CuNi3Sc4 (space group P4/mmm)
functional: DFT-r2SCAN
E_form: -0.4 eV atom⁻¹

Y2NiRhGa4 (space group Amm2)
functional: DFT-r2SCAN
E_form: -0.8 eV atom⁻¹

Nb5O9Sr2 (space group P4/mmm)
functional: r²SCAN+rVV10
E_form: -2.8 eV atom⁻¹

Pt3Zn2 (space group R-3m)
functional: DFT-PBEsol
E_form: -0.2 eV atom⁻¹

CeInOSe2 (space group P4/nmm)
functional: DFT-r2SCAN
E_form: -2.0 eV atom⁻¹

Rb2CeSc2Se6 (space group C2/m)
functional: r²SCAN+rVV10
E_form: -1.9 eV atom⁻¹

CaC12 (space group P6/mmm)
functional: r²SCAN+rVV10
E_form: 0.0 eV atom⁻¹

Ag3Mg4Sc (space group Im-3m)
functional: DFT-HSE06
remark: doubtful: it includes the strain energy of another functional's geometry
E_form: -0.1 eV atom⁻¹

S5Y3 (space group P63/mmc)
functional: r²SCAN+rVV10
E_form: -2.0 eV atom⁻¹

AgAu6SiSr2 (space group C2/m)
functional: DFT-r2SCAN
E_form: -0.5 eV atom⁻¹

Al4Ca2CoGe2 (space group I4/mmm)
functional: DFT-r2SCAN
E_form: -0.6 eV atom⁻¹

ordered Hf4GaSi0.5Ge0.5 (space group P422)
functional: DFT (LDA)
remark: doubtful: it includes the strain energy of another functional's geometry
E_form: -0.6 eV atom⁻¹